{"formula": "FePt₂Ag", "sg": "P4/mmm", "xc": "DFT (r2SCAN)", "density of states at the Fermi level with spin-orbit coupling [per eV per atom]": 0.38}
{"formula": "LiLaSn2", "sg": "Cmcm", "xc": "DFT (r2SCAN)", "density of states at the Fermi level with spin-orbit coupling [per eV per atom]": 0.26}
{"formula": "ordered Hf₀.₅Ti₀.₅Fe", "sg": "Fm3̄m", "xc": "DFT (r2SCAN)", "density of states at the Fermi level with spin-orbit coupling [per eV per atom]": 0.16, "cohesive energy with SOC [eV per atom]": 5.12}
{"formula": "Ho₆RhBi₂", "sg": "P6̄2m", "xc": "r2SCAN+rVV10", "remark": "4f levels left out", "density of states at the Fermi level with spin-orbit coupling [per eV per atom]": 0.51}
{"formula": "WCrFeAl", "sg": "F4̄3m", "xc": "DFT (r2SCAN)", "density of states at the Fermi level with spin-orbit coupling [per eV per atom]": 0.49, "cohesive energy with SOC [eV per atom]": 4.77}
{"formula": "Hf₆Co₅Ir", "sg": "Immm", "xc": "DFT (r2SCAN)", "density of states at the Fermi level with spin-orbit coupling [per eV per atom]": 0.39, "cohesive energy with SOC [eV per atom]": 6.01}
{"formula": "La₅NiAu₂", "sg": "Pbam", "xc": "DFT (r2SCAN)", "density of states at the Fermi level with spin-orbit coupling [per eV per atom]": 1.10}
{"formula": "W₂Ru₆B", "sg": "Fm3̄m", "xc": "DFT (r2SCAN)", "density of states at the Fermi level with spin-orbit coupling [per eV per atom]": 0.38, "cohesive energy with SOC [eV per atom]": 6.55}
{"formula": "KTe6", "sg": "C2/c", "xc": "r2SCAN+rVV10", "density of states at the Fermi level with spin-orbit coupling [per eV per atom]": 0.14}
{"formula": "Pd₄Zn₂GaSn", "sg": "P4/mmm", "xc": "DFT (r2SCAN)", "density of states at the Fermi level with spin-orbit coupling [per eV per atom]": 0.37}
{"formula": "Au₄In₂Bi₃", "sg": "C2/m", "xc": "r2SCAN+rVV10", "density of states at the Fermi level with spin-orbit coupling [per eV per atom]": 0.42}
{"formula": "Mg₈Pt₂Si", "sg": "Immm", "xc": "DFT (r2SCAN)", "density of states at the Fermi level with spin-orbit coupling [per eV per atom]": 0.36, "cohesive energy with SOC [eV per atom]": 3.03}
{"formula": "Ti₂MnIr", "sg": "P4/mmm", "xc": "DFT (r2SCAN)", "density of states at the Fermi level with spin-orbit coupling [per eV per atom]": 0.16, "cohesive energy with SOC [eV per atom]": 5.39}
{"formula": "IrBi2", "sg": "C2/m", "xc": "r2SCAN+rVV10", "density of states at the Fermi level with spin-orbit coupling [per eV per atom]": 0.49}
{"formula": "Ti₂RhIr", "sg": "Fm3̄m", "xc": "DFT (r2SCAN)", "density of states at the Fermi level with spin-orbit coupling [per eV per atom]": 0.87, "cohesive energy with SOC [eV per atom]": 6.08}
{"formula": "Rh2SiBi", "sg": "Pmc21", "xc": "DFT (r2SCAN)", "density of states at the Fermi level with spin-orbit coupling [per eV per atom]": 0.21}
{"formula": "CaYPtAu", "sg": "Amm2", "xc": "DFT (r2SCAN)", "density of states at the Fermi level with spin-orbit coupling [per eV per atom]": 0.65}
{"formula": "Ca₂RuIrGe₂", "sg": "Ibam", "xc": "DFT (r2SCAN)", "density of states at the Fermi level with spin-orbit coupling [per eV per atom]": 0.53}
{"formula": "Zr₆Ir₇Al₁₆", "sg": "Fm3̄m", "xc": "DFT (r2SCAN)", "density of states at the Fermi level with spin-orbit coupling [per eV per atom]": 0.35, "cohesive energy with SOC [eV per atom]": 5.62}
{"formula": "Ti₃Ir₂Zn₃", "sg": "P6̄2m", "xc": "DFT (r2SCAN)", "density of states at the Fermi level with spin-orbit coupling [per eV per atom]": 0.55, "cohesive energy with SOC [eV per atom]": 4.45}
{"formula": "Ir₂Cu₂Zn₃", "sg": "P1̄", "xc": "DFT (r2SCAN)", "density of states at the Fermi level with spin-orbit coupling [per eV per atom]": 0.44, "cohesive energy with SOC [eV per atom]": 3.68}
{"formula": "SrAu₂In", "sg": "P6₃/mmc", "xc": "DFT (r2SCAN)", "density of states at the Fermi level with spin-orbit coupling [per eV per atom]": 0.41}
{"formula": "RuIr", "sg": "Pmma", "xc": "DFT (r2SCAN)", "density of states at the Fermi level with spin-orbit coupling [per eV per atom]": 0.91, "cohesive energy with SOC [eV per atom]": 6.30}
{"formula": "Sr₂IrInN", "sg": "P4/mmm", "xc": "DFT (r2SCAN)", "density of states at the Fermi level with spin-orbit coupling [per eV per atom]": 0.62}
{"formula": "Hf₂Sn", "sg": "Cmmm", "xc": "DFT (r2SCAN)", "density of states at the Fermi level with spin-orbit coupling [per eV per atom]": 0.57}
{"formula": "Ag2AuGa", "sg": "P4/mmm", "xc": "DFT (r2SCAN)", "density of states at the Fermi level with spin-orbit coupling [per eV per atom]": 0.30}
{"formula": "Zr₃NiPtAuZn₃", "sg": "P6̄", "xc": "DFT (r2SCAN)", "density of states at the Fermi level with spin-orbit coupling [per eV per atom]": 0.57}
{"formula": "Ba₂Au₃Ga₄Bi", "sg": "P4̄m2", "xc": "DFT (r2SCAN)", "density of states at the Fermi level with spin-orbit coupling [per eV per atom]": 0.36}
{"formula": "Y₄PdTe₂Se", "sg": "P2/m", "xc": "r2SCAN+rVV10", "density of states at the Fermi level with spin-orbit coupling [per eV per atom]": 0.54}
{"formula": "Y4Bi2TeSe", "sg": "P2/m", "xc": "r2SCAN+rVV10", "density of states at the Fermi level with spin-orbit coupling [per eV per atom]": 0.40}
{"formula": "NiRh₃Ir₃", "sg": "P6₃/m", "xc": "DFT (r2SCAN)", "density of states at the Fermi level with spin-orbit coupling [per eV per atom]": 1.36, "cohesive energy with SOC [eV per atom]": 5.60}
{"formula": "Y₂CoIrGa", "sg": "Imm2", "xc": "DFT (r2SCAN)", "density of states at the Fermi level with spin-orbit coupling [per eV per atom]": 0.55}